First-principles data

Formula & Space group & Functional & Result \\
\hline
YMgNi$_{2}$Ga$_{2}$ intermetallic & P$\bar{3}$m1 & r2SCAN & small-sphere absorption in water over the 400–700 nm range 24 μm²/μm³; small-sphere absorption in water over the 700–1350 nm range 5.2 μm²/μm³ \\
C$_{4}$H$_{8}$GeO$_{8}$ & P2$_{1}$/c & r²SCAN+rVV10 & electron effective mass m* 6.90 m_0 \\
ScMnCo intermetallic & Amm2 & PBE & mean atomic volume 13.9 Å3/atom \\
Ag$_{3}$SeO$_{3}$F$_{3}$ & R3 & r2SCAN & B/G 6.42; longitudinal wave velocity 3.53 km s⁻¹; transverse sound velocity 1.27 km s⁻¹; Debye sound velocity v$_{D}$ 1.44 km s⁻¹; θ$_{D}$ 181 K; κ$_{L}$,min 0.60 W/mK \\